compound	method	calculated lower sheet's gap [eV]	calculated upper sheet's gap [eV]
SnSb2Te4 on SnS	HSE06 with r2SCAN's spin-orbit shift	2.13	0.585
ScOBr on ZrSSe	HSE06 with r2SCAN's spin-orbit shift	1.38	4.83